At the r2SCAN meta-GGA level, KAl7Si2F30 (R-3m) shows a shear modulus of 30 GPa and a Young's modulus of 68 GPa. According to r²SCAN+U, BiMgCo3O8 (R-3m) has a shear modulus of 88.1 GPa, a Young's modulus of 216 GPa, a Poisson ratio of 0.22, a density of 6.13 g/cm³, a hydrostatic bulk modulus of 129 GPa and a universal anisotropy index of 0.20. At the r2SCAN meta-GGA level, Al5RuZr (P4/mmm) shows a shear modulus of 78.2 GPa, a Young's modulus of 193 GPa, a Poisson ratio of 0.23, a density of 4.59 g/cm³, a hydrostatic bulk modulus of 121 GPa and a universal anisotropy index of 0.10. According to r²SCAN+rVV10, C8H6O5Pb (P21/c) has a shear modulus of 11.5 GPa, a Young's modulus of 30.7 GPa, a Poisson ratio of 0.33, a density of 3.18 g/cm³, a hydrostatic bulk modulus of 24.4 GPa and a universal anisotropy index of 5.0. According to r²SCAN+rVV10, C5H7AgO2 (P21/c) has a shear modulus of 7.6 GPa, a Young's modulus of 20.3 GPa, a Poisson ratio of 0.33, a density of 2.64 g/cm³, a hydrostatic bulk modulus of 19.2 GPa and a universal anisotropy index of 1.1. According to r2SCAN meta-GGA, Co3Ni (P63/mmc) has a shear modulus of 114 GPa and a Young's modulus of 293 GPa. According to r2SCAN meta-GGA, AsTiZr (I4/mmm) has a shear modulus of 77 GPa and a Young's modulus of 197 GPa. At the r²SCAN+rVV10 level, Au2BiSb (R-3m) shows a shear modulus of 20.4 GPa, a Young's modulus of 56.9 GPa, a Poisson ratio of 0.40, a density of 12.6 g/cm³, a hydrostatic bulk modulus of 93.1 GPa and a universal anisotropy index of 13. At the r²SCAN+rVV10 level, Te2Y3Zn (Immm) shows a shear modulus of 34.3 GPa, a Young's modulus of 87.1 GPa, a Poisson ratio of 0.27, a density of 5.86 g/cm³, a hydrostatic bulk modulus of 63.1 GPa and a universal anisotropy index of 1.9. According to r2SCAN meta-GGA, HfTa3C4 (Pm-3m) has a shear modulus of 228 GPa and a Young's modulus of 551 GPa. According to r2SCAN meta-GGA, Na3GdI2Br4 (C2) has a shear modulus of 7 GPa and a Young's modulus of 17 GPa. According to r²SCAN+U, Zn2WO4 (C2/c) has a shear modulus of 45 GPa and a Young's modulus of 117 GPa. At the r²SCAN+rVV10 level, Ag3PTe4 (Pmn21) shows a shear modulus of 12.3 GPa, a Young's modulus of 33.5 GPa, a Poisson ratio of 0.36, a density of 6.05 g/cm³, a hydrostatic bulk modulus of 41.0 GPa and a universal anisotropy index of 0.30. According to r2SCAN meta-GGA, TaCo3Zn2 (Cmmm) has a shear modulus of 93.6 GPa, a Young's modulus of 237 GPa, a Poisson ratio of 0.26, a density of 10.8 g/cm³, a hydrostatic bulk modulus of 168 GPa and a universal anisotropy index of 0.62. According to r2SCAN meta-GGA, Sr2MgRh4Ga3 (P-4m2) has a shear modulus of 36.5 GPa, a Young's modulus of 97.2 GPa, a Poisson ratio of 0.33, a density of 7.07 g/cm³, a hydrostatic bulk modulus of 97.1 GPa and a universal anisotropy index of 0.18. When IrKO3 (Pn-3) is measured, the density is 6.5 g/cm³ (KSbO3 type). At the r2SCAN meta-GGA level, IrKO3 (Pn-3) shows a shear modulus of 48.0 GPa, a Young's modulus of 125 GPa, a Poisson ratio of 0.30, a density of 6.58 g/cm³, a hydrostatic bulk modulus of 103 GPa and a universal anisotropy index of 0.23. According to r2SCAN meta-GGA, Hf3Ni4Si2 (P-62m) has a shear modulus of 73.1 GPa, a Young's modulus of 193 GPa, a Poisson ratio of 0.32, a density of 10.6 g/cm³, a hydrostatic bulk modulus of 180 GPa and a universal anisotropy index of 1.9. When OSZr (P213) is measured, the density is 4.87 g/cm³ (cubic). At the r2SCAN meta-GGA level, cubic OSZr shows a shear modulus of 58.3 GPa, a Young's modulus of 154 GPa, a Poisson ratio of 0.32, a density of 4.94 g/cm³, a hydrostatic bulk modulus of 143 GPa and a universal anisotropy index of 0.01. According to r2SCAN meta-GGA, La2Rh2Y3 (C2/m) has a shear modulus of 22.4 GPa, a Young's modulus of 57.5 GPa, a Poisson ratio of 0.28, a density of 6.30 g/cm³, a hydrostatic bulk modulus of 44.0 GPa and a universal anisotropy index of 0.18. At the r²SCAN+rVV10 level, AsSe4Ti (C2/m) shows a shear modulus of 18.2 GPa, a Young's modulus of 46.2 GPa, a Poisson ratio of 0.27, a density of 5.30 g/cm³, a hydrostatic bulk modulus of 24.2 GPa and a universal anisotropy index of 4.2. As measured, CuGeSe7Y3 (P63) has a density of 5.773 g/cm³ (hexagonal, calculated from X-ray cell). According to r2SCAN meta-GGA, CuGeSe7Y3 (P63) has a shear modulus of 26.5 GPa, a Young's modulus of 68.6 GPa, a Poisson ratio of 0.29, a density of 5.63 g/cm³, a hydrostatic bulk modulus of 52.3 GPa and a universal anisotropy index of 1.2. According to r2SCAN meta-GGA, Eu2PdSi3 (P6/mmm) has a shear modulus of 52.3 GPa, a Young's modulus of 128 GPa, a Poisson ratio of 0.22, a density of 6.40 g/cm³, a hydrostatic bulk modulus of 72.0 GPa and a universal anisotropy index of 0.44. At the DFT (PBEsol) level, Al8Ir7Os (Pm-3m) shows a shear modulus of 141 GPa and a Young's modulus of 357 GPa. According to DFT (PBEsol), Ga3Nb5 (I4/mcm) has a shear modulus of 84 GPa and a Young's modulus of 219 GPa.